Calculated properties

BaKGeP₂ in Fmmm, #69 by r2SCAN+rVV10 with independent particles and HSE06's gap => ion-clamped dielectric constant within the independent-particle approximation (IPA) 8.94, polarization anisotropy of the absorption onset 0.39 eV, α(589 nm) 29.50 per μm